First-principles data

crystal, symmetry, system, observed, method, remark, result
triclinic PtY6I10, P-1, -, -, r²SCAN+rVV10, -, stiffness matrix element C11 45.1 GPa; stiffness matrix element C12 10.1 GPa; stiffness matrix element C13 9.9 GPa; stiffness matrix element C22 49.8 GPa; stiffness matrix element C23 10.9 GPa; stiffness matrix element C33 43.8 GPa
orthorhombic Fe3MnO5, Cmcm, "(132) slab, terminated by O (out of FeO) over Fe (out of FeO) and O", -, r²SCAN+U, -, calculated band gap energy at the crystal face 1.01 eV
antiperovskite SnCa3O, Pm-3m, "N_{Sn} center, under the most favorable growth conditions for the defect", -, r²SCAN with HSE06 band edges, -, "formation energy (charge +1, Fermi level at VBM) 2.99 eV; formation energy (charge 0, Fermi level at VBM) 3.26 eV; formation energy (charge -1, Fermi level at VBM) 4.24 eV"
rhombohedral In4BiAgSe8, R3m, -, -, r²SCAN+rVV10, -, stiffness matrix element C11 83.6 GPa; stiffness matrix element C12 48.0 GPa; stiffness matrix element C13 45.9 GPa; stiffness matrix element C33 87.5 GPa; stiffness matrix element C44 12.2 GPa; stiffness matrix element C14 8.7 GPa
monoclinic RuBa2OF6, Cc, "(010) slab, terminated by F over F and Ba", -, r2SCAN, -, isotropic part of the surface stress tensor (positive for tension) 0.5 N/m
triclinic SnAg5P2Se8, P1, dopants far apart, -, PBEsol, -, shortest Sn–Sn distance 5.103 Å
hexagonal Sc2O2S, P6_3/mmc, "V_{Sc} center, under the most favorable growth conditions for the defect", -, r²SCAN with HSE06 band edges, -, "formation energy (charge +1, Fermi level at VBM) 3.38 eV; formation energy (charge 0, Fermi level at VBM) 4.88 eV; formation energy (charge -1, Fermi level at VBM) 5.43 eV; formation energy (charge -2, Fermi level at VBM) 5.72 eV; formation energy (charge -3, Fermi level at VBM) 6.68 eV"
monoclinic Al3Ag2Y2, C2/m, -, -, PBEsol, -, atomic volume 20.0 Å³ per atom
clinopyroxene ZnCaGe2O6, C2/c, "V_{Zn} center, under the most favorable growth conditions for the defect", -, r²SCAN with HSE06 band edges, -, "formation energy (charge +2, Fermi level at VBM) 2.75 eV; formation energy (charge +1, Fermi level at VBM) 3.77 eV; formation energy (charge -1, Fermi level at VBM) 6.20 eV; formation energy (charge -2, Fermi level at VBM) 7.87 eV"
M-NbDyO4, -, T/K = 600, -, r2SCAN, -, 100 × F_cubic/F_harmonic at classical thermal displacements 20; four-phonon share of heat-carrying phonon scattering in per cent 13; off-diagonal contribution to lattice thermal conductivity in percent 22
tetragonal Cr3W, P4/mmm, -, -, r2SCAN, -, tungsten 5d density of states at the Fermi energy per eV per tungsten atom 0.17; chromium 3d density of states at the Fermi energy per eV per chromium atom 0.15
AgAlGeSe4, I-4, -, AgAlGeSe4 (phase not stated): optical gap 2.02 eV (298 K), HSE06, -, calculated minimum direct band gap 2.51 eV; calculated band gap in the presence of spin-orbit coupling 2.45 eV
monoclinic Al3Pd2La2, C2/m, -, -, r2SCAN, -, reflectivity at 450 nm 52 %; reflectivity at 550 nm 57 %; reflectivity at 633 nm 56 %; reflectivity at 650 nm 56 %
orthorhombic Al6Fe6Hf, Immm, -, -, r2SCAN, -, stiffness matrix element C44 60.0 GPa; stiffness matrix element C55 114 GPa; stiffness matrix element C66 68.5 GPa
fluorite-type NiSi2, -, -, -, r2SCAN, -, one-dimensional rms displacement of Ni atoms at 0 K 0.039 Å; one-dimensional rms displacement of Si atoms at 0 K 0.047 Å
gray As, -, hole transport, -, r²SCAN with spin–orbit coupling, "The undoped crystal's own electrons and holes change the coefficient by 10 μV/K or more up to 10²⁰ per cm³ at 300 K, up to 10²¹ at 600 K and up to 10²¹ at 900 K, and the second set's often at heavier doping and lower temperature too. Those values hang on the overlap, and on giving electrons and holes the same relaxation time. r2SCAN can close a real gap. HSE06 gives these bands no gap", Seebeck coefficient at 600 K and a carrier concentration of 1e+18 cm⁻³ 18 uV/K; Seebeck coefficient at 600 K and a carrier concentration of 1e+19 cm⁻³ 18 uV/K; Seebeck coefficient at 600 K and a carrier concentration of 1e+20 cm⁻³ 19 uV/K; Seebeck coefficient at 600 K and a carrier concentration of 1e+21 cm⁻³ 21 uV/K
tetragonal GaSr2O3Cl, P4/nmm, -, -, r2SCAN, -, convex hull distance ΔE_hull 0.0 meV atom⁻¹; cohesive energy 5.06 eV/atom; theoretical density 4.98 g/cm^3
P42/mnm MgF2(100) on F-43m ZnSe(100), -, -, -, r²SCAN+rVV10, -, ideal work of separation (W_sep) 0.21 J m-2; shortest nearest-neighbour distance across the interface 2.35 Å; interface dipole Δ -0.07 eV
hexagonal ZnRhTa, P6_3/mmc, -, -, r2SCAN, -, E_f -0.40 eV/atom
trigonal TaVCTe2, P3m1, -, -, r²SCAN+D3(BJ), -, E_f -0.49 eV/atom
trigonal MnNi2, P-3m1, -, -, MEAM (force field), not the ground state; doubtful, shear modulus (VRH average) 68.60 GPa; E_Hill 181.9 GPa; Poisson's ratio ν_H in the Hill approximation 0.326; v_L (polycrystal) 5.671 km s⁻¹; aggregate shear-wave velocity V_S 2.883 km s⁻¹; θ_D from the mean sound velocity 425.4 K
tetragonal Ga4PtRh, P4/mmm, -, -, r2SCAN, -, electronic density of states N(E_F) with SO coupling 0.39 per eV per atom
W5Si3 on Si(111), -, -, -, r²SCAN with HSE06 band edges, -, electron Schottky barrier 0.449 eV; hole Schottky barrier 0.670 eV
orthorhombic AlZn2Ca6, Immm, -, -, r2SCAN, -, product of resistivity and electron mean free path along the least favourable axis 47.2 ×10⁻¹⁶ Ω m²; transport spin polarisation 17 %
tetragonal BiSn3Pt12, P4/mmm, -, -, r2SCAN, -, absorption cross section per unit volume of a small sphere in water from 400 to 700 nm 8.9 μm²/μm³; absorption cross section per unit volume of a small sphere in water from 700 to 1350 nm 2.1 μm²/μm³
rhombohedral ordered W0.25Mo0.75Te2, R3m, -, -, r²SCAN+rVV10, -, theoretical density 7.99 g/cm^3; decomposition energy ΔE_d (compound minus competing phases) 11 meV atom⁻¹; cohesive energy 4.12 eV/atom
rhombohedral NbSrO3, R-3c, -, -, r2SCAN, -, average volume of strontium atoms by Bader partitioning 16.4 Å^3; average volume of niobium atoms by Bader partitioning 9.8 Å^3; average volume of oxygen atoms by Bader partitioning 13.1 Å^3
trigonal TlGeVCl6, P312, -, -, r2SCAN, -, calculated largest energy gap near the Fermi level 1.010 eV; calculated E_gap (HOMO-LUMO) 0.325 eV
Fe5Si, P-3m1, -, -, r2SCAN, -, logarithmic derivative of the magnetic moment with respect to volume 0.80
rhombohedral PtRh2Ni6La3, R-3m, -, -, r2SCAN, -, closest Ni–Rh contact distance 2.52 Å; closest Ni–Pt contact distance 2.67 Å; closest La–Ni contact distance 2.92 Å; closest La–Rh contact distance 2.95 Å
rhombohedral Ra2NF, R-3m, -, -, the RPA on the bulk modulus (on r²SCAN's orbitals), -, random phase approximation (RPA) bulk modulus B 46.4 GPa
cubic Hf3ON3, I-43m, -, -, r2SCAN, -, theoretical density 10.71 g/cm^3; decomposition energy ΔE_d (compound minus competing phases) 107 meV atom⁻¹; cohesive energy 7.39 eV/atom; N(E_F) 0.22 per eV per atom